Simulation summary

Compound; Symmetry; Method; Remark; Result
H₅As₃O₁₀ (triarsenic acid); P1̄; MACE-MPA-0+D3(BJ) (machine-learned potential); -; unit cell volume (Z = 1) 193.0 Å³
famatinite Cu₃SbS₄; -; PBEsol; -; "volume of the conventional unit cell 303.8 Å³; number of formula units Z 2; volume per atom 18.99 Å³"
Bi₂O₂ClBr; P4mm; r2SCAN; -; volume of the conventional unit cell (6 atoms) 123.4 Å³
Zn₄Hg₃Se₇; R3; r2SCAN+rVV10; -; unit-cell volume (hexagonal axes, Z = 3) 1049 Å³
CdZn3S4; Amm2; SevenNet-l3i5 (machine-learned potential); -; "volume of the conventional unit cell 363.8 Å³; number of formula units Z 2"
W₄TiHf; F4̄3m; MS1; -; "conventional cell volume 418.9 Å³; number of atoms in the cell 24"
ZnSi₃P₂; I4̄m2; HSE06; -; "volume of the unit cell 233.8 Å³; number of formula units Z 2"
β-Li3PO4; Pmn21; r2SCAN; -; "cell volume V 153.4 Å³; number of formula units Z 2"
K₂Mo₂O₇ (dipotassium dimolybdate); P1̄; revPBE+D3; -; unit cell volume (22 atoms) 363.0 Å³
Fe9AlZn2; P-3m1; MACE-MPA-0 (machine-learned potential); -; volume of the unit cell (12 atoms) 145.1 Å³
RuRb₂F₆; P3̄m1; PBE; -; "cell volume V (Z = 1) 159.3 Å³; volume per atom 17.70 Å³"
C₁₂H₁₆N₂O₄; P2₁/c; r2SCAN+rVV10; -; "volume of the conventional unit cell 559.0 Å³; number of formula units Z 2"
ZrSm₃Sb₅; P6₃/mcm; r2SCAN; -; volume of the unit cell (Z = 2) 487.1 Å³
YCo4B; P6/mmm; PBEsol; -; "volume of the unit cell 141.9 Å³; number of formula units Z 2; volume per atom 11.83 Å³"
HgMgS₂; R3̄m; PBEsol; -; "unit cell volume (hexagonal axes) 286.3 Å³; number of formula units Z 3; volume per atom 23.86 Å³"
CoPd5; P-62m; HSE06; doubtful: the run may have ended in a false, metastable or unconverged electronic or spin state; "unit cell volume (6 atoms) 87.90 Å³; volume per atom 14.65 Å³"
Co3Ru2Br12; P31m; r2SCAN+U; -; "conventional cell volume 469.2 Å³; number of formula units Z 1; volume per atom 27.60 Å³"
scheelite-type rubidium perrhenate; -; PBEsol; -; unit cell volume (Z = 4) 449.2 Å³
Y6TeS12; R-3; PBEsol; -; "conventional cell volume (hexagonal axes, 57 atoms) 1318 Å³; volume per atom 23.13 Å³"
MoHfC2; P-3m1; LDA; -; "unit cell volume 45.51 Å³; number of formula units Z 1; volume per atom 11.38 Å³"
AlGaNi₂; P4/mmm; r2SCAN+rVV10; -; "volume of the unit cell (4 atoms) 46.85 Å³; volume per atom 11.71 Å³"
Mo₂WNb; F4̄3m; r2SCAN; -; "unit cell volume 259.2 Å³; number of formula units Z 4"
NiBiY₂O₆; P1̄; r2SCAN+U+rVV10; -; "conventional cell volume 254.2 Å³; number of atoms in the cell 20"
Ni₂CaSrP₂; P3̄m1; r2SCAN; -; "conventional cell volume 112.5 Å³; number of formula units Z 1; volume per atom 18.75 Å³"
Fe₃Pb₄O₈Cl; P4/mmm; PBEsol; -; cell volume (Z = 1) 224.8 Å³
GaInSbAs₃; P3m1; PBE; -; "unit cell volume 172.3 Å³; number of formula units Z 1"
NiPdIrSi₆; Imm2; optB88-vdW; -; unit cell volume (18 atoms) 277.9 Å³
α-elemental tin; Fd3̄m; LDA; -; "unit cell volume 269.6 Å³; number of atoms in the cell 8; volume per atom 33.70 Å³"
AlNb₆Si₂C₃; Cmcm; MACE-MPA-0 (machine-learned potential); -; "unit-cell volume 681.2 Å³; number of formula units Z 4"
AgLa₂SBr₅; Cm; r2SCAN; -; "unit cell volume 528.7 Å³; number of formula units Z 2; volume per atom 29.37 Å³"
Al₂Ga₂RhRu₃Ta₄; Imm2; PBEsol; doubtful: it relaxed to a cell whose proportions differ from the given one's by over 8%; "volume of the unit cell 358.2 Å³; number of atoms in the cell 24"
Ga₃Ba₃N₅; C2/c; r2SCAN+rVV10; -; "volume of the conventional unit cell 1513 Å³; number of formula units Z 8"